When triclinic Ni$_{8}$Co$_{3}$SnP$_{8}$O$_{32}$ [No. 1] is calculated with a learned potential, harmonic, at constant volume, on a structure that the potential relaxed and DFT didn't, the harmonic heat capacity at 298 K by a learned potential is 868 J/(mol K).
We ran PET-MAD, harmonic, at constant volume, on a structure that the potential relaxed and DFT didn't on orthorhombic barium tin oxide (BaSn$_{2}$O$_{5}$) [No. 55] and found that its harmonic heat capacity at 298 K by a learned potential is 157.6 J/(mol K).
When B2 YIn [Pm-3m] is calculated with a learned potential, harmonic, at constant volume, without any electrons' part, on a structure that the potential relaxed and DFT didn't, the harmonic heat capacity at 298 K by a learned potential is 48.6 J/(mol K).
When cubic lanthanum oxide (LaO) [No. 225] is calculated with PET-MAD, harmonic, at constant volume, on a structure that the potential relaxed and DFT didn't, the harmonic heat capacity at 298 K by a learned potential is 45.4 J/(mol K).
We ran PET-OMat, harmonic, at constant volume, on a structure that the potential relaxed and DFT didn't on Y7Ge [C2/m] and found that its harmonic heat capacity at 298 K by a learned potential is 195.2 J/(mol K).
We ran PET-MAD, harmonic, at constant volume, on a structure that the potential relaxed and DFT didn't on hexagonal strontium carbide (SrC$_{3}$) [No. 194] and found that its harmonic heat capacity at 298 K by a learned potential is 60.4 J/(mol K).
When monoclinic GaHF$_{4}$ [No. 14] is calculated with PET-MAD, harmonic, at constant volume, on a structure that the potential relaxed and DFT didn't, the harmonic heat capacity at 298 K by a learned potential is 104.4 J/(mol K).
We ran PET-MAD, harmonic, at constant volume, on a structure that the potential relaxed and DFT didn't on orthorhombic strontium zinc sulfide (SrZnS$_{2}$) [No. 62] and found that its harmonic heat capacity at 298 K by a learned potential is 93.2 J/(mol K).
We ran PET-MAD, harmonic, at constant volume, on a structure that the potential relaxed and DFT didn't on CsLiMgH4 [R3m] and found that its harmonic heat capacity at 298 K by a learned potential is 99.4 J/(mol K).
When hexagonal Nb$_{3}$SbS$_{6}$ [No. 193] (element: Sb) is calculated with PET-MAD, harmonic, at constant volume, on a structure that the potential relaxed and DFT didn't, the harmonic heat capacity at 298 K by a learned potential is 221 J/(mol K).
When monoclinic yttrium gold sulfide (YAu$_{3}$S$_{3}$) [No. 13] is calculated with PET-MAD, harmonic, at constant volume, on a structure that the potential relaxed and DFT didn't, the harmonic heat capacity at 298 K by a learned potential is 161.0 J/(mol K).
When Be2CON2 [P63cm] is calculated with PET-MAD, harmonic, at constant volume, on a structure that the potential relaxed and DFT didn't, the harmonic heat capacity at 298 K by a learned potential is 66.0 J/(mol K).
When ErZrSbO₅ [Pbcn] is calculated with PET-OMat, harmonic, at constant volume, on a structure that the potential relaxed and DFT didn't, the harmonic heat capacity at 298 K by a learned potential is 159.2 J/(mol K).
We ran PET-MAD, harmonic, at constant volume, on a structure that the potential relaxed and DFT didn't on monoclinic lanthanum yttrium molybdenum nitride (LaYMo$_{2}$N$_{6}$) [No. 15] and found that its harmonic heat capacity at 298 K by a learned potential is 189 J/(mol K).
We ran a learned potential, harmonic, at constant volume, without any electrons' part, on a structure that the potential relaxed and DFT didn't on monoclinic NbSbO$_{4}$ [No. 9] and found that its harmonic heat capacity at 298 K by a learned potential is 113.4 J/(mol K).
When RhSbTeO6 [P21] is calculated with PET-MAD, harmonic, at constant volume, on a structure that the potential relaxed and DFT didn't, the harmonic heat capacity at 298 K by a learned potential is 167.4 J/(mol K).
We ran a learned potential, harmonic, at constant volume, without any electrons' part, on a structure that the potential relaxed and DFT didn't on NdFeO3 [Pnma] and found that its harmonic heat capacity at 298 K by a learned potential is 100.0 J/(mol K).
We ran a learned potential, harmonic, at constant volume, without any electrons' part, on a structure that the potential relaxed and DFT didn't on Tb2MgGeO6 [P21/c] (element: Ge) and found that its harmonic heat capacity at 298 K by a learned potential is 189 J/(mol K).
We ran PET-MAD, harmonic, at constant volume, on a structure that the potential relaxed and DFT didn't on Cd3Be2O5 [Pca21] and found that its harmonic heat capacity at 298 K by a learned potential is 185 J/(mol K).
We ran a learned potential, harmonic, at constant volume, without any electrons' part, on a structure that the potential relaxed and DFT didn't on cubic Zn$_{4}$Se$_{3}$O$_{13}$ [No. 219] and found that its harmonic heat capacity at 298 K by a learned potential is 360 J/(mol K).
When orthorhombic potassium copper zirconium selenide (KCuZrSe$_{3}$) [No. 63] is calculated with a learned potential, harmonic, at constant volume, without any electrons' part, on a structure that the potential relaxed and DFT didn't, the harmonic heat capacity at 298 K by a learned potential is 143.4 J/(mol K).
When In2TiSe5 [P-1] is calculated with a learned potential, harmonic, at constant volume, without any electrons' part, on a structure that the potential relaxed and DFT didn't, the harmonic heat capacity at 298 K by a learned potential is 190.4 J/(mol K).
When tetragonal Y$_{2}$GaSn$_{5}$ intermetallic [No. 123] (element: Y) is calculated with a learned potential, harmonic, at constant volume, without any electrons' part, on a structure that the potential relaxed and DFT didn't, the harmonic heat capacity at 298 K by a learned potential is 195.2 J/(mol K).
We ran PET-OMat, harmonic, at constant volume, on a structure that the potential relaxed and DFT didn't on triclinic Cu$_{4}$SO$_{4}$Te [No. 1] and found that its harmonic heat capacity at 298 K by a learned potential is 199 J/(mol K).
We ran PET-MAD, harmonic, at constant volume, on a structure that the potential relaxed and DFT didn't on monoclinic Hf$_{2}$GeO$_{6}$ [No. 15] and found that its harmonic heat capacity at 298 K by a learned potential is 162.9 J/(mol K).
When rhombohedral barium lanthanum oxide (BaLaO$_{2}$) [No. 166] is calculated with PET-MAD, harmonic, at constant volume, on a structure that the potential relaxed and DFT didn't, the harmonic heat capacity at 298 K by a learned potential is 93.2 J/(mol K).
When hexagonal NF$_{3}$ [No. 186] is calculated with a learned potential, harmonic, at constant volume, on a structure that the potential relaxed and DFT didn't, the harmonic heat capacity at 298 K by a learned potential is 69.2 J/(mol K).
When monoclinic copper selenide (Cu$_{2}$Se$_{3}$) [No. 10] is calculated with PET-MAD, harmonic, at constant volume, on a structure that the potential relaxed and DFT didn't, the harmonic heat capacity at 298 K by a learned potential is 119.0 J/(mol K).
We ran PET-OMat, harmonic, at constant volume, on a structure that the potential relaxed and DFT didn't on monoclinic platinum silver oxide (Pt$_{3}$AgO) [No. 6] and found that its harmonic heat capacity at 298 K by a learned potential is 112.5 J/(mol K).
We ran a learned potential, harmonic, at constant volume, without any electrons' part, on a structure that the potential relaxed and DFT didn't on tetragonal calcium carbide (Ca$_{2}$C) [No. 123] and found that its harmonic heat capacity at 298 K by a learned potential is 65.1 J/(mol K).
When monoclinic iridium palladium germanide (Ir$_{2}$PdGe) [No. 8] is calculated with PET-MAD, harmonic, at constant volume, on a structure that the potential relaxed and DFT didn't, the harmonic heat capacity at 298 K by a learned potential is 95.6 J/(mol K).
We ran PET-OMat, harmonic, at constant volume, on a structure that the potential relaxed and DFT didn't on triclinic MnRuO$_{7}$S [No. 2] and found that its harmonic heat capacity at 298 K by a learned potential is 175 J/(mol K).